DFT results

## NaSn2F5 in I4/mmm
r2SCAN+rVV10 results
magnetic moment: 0.00 μB per formula unit

## Bi4Ir6O19 in No. 197
r²SCAN results
magnetic moment: 1.67 μB per formula unit

## MnNi5 in Cmmm
OFR2 results
magnetic moment: 6.40 μB per formula unit

## Al2HfSe5 in No. 160
r2SCAN+rVV10 results
magnetic moment: 0.00 μB per formula unit

## nickel(III) oxide in No. 12
HSE results
magnetic moment: 0.00 μB per formula unit

## InCrCN in P4/mmm
PW91 results
remark: another spin order may be lower
magnetic moment: 2.46 μB per formula unit

## Mg6B14O25(PO4)Cl in No. 196
r²SCAN results
magnetic moment: 0.00 μB per formula unit

## YAgTe2 in No. 113
r²SCAN results
magnetic moment: 0.00 μB per formula unit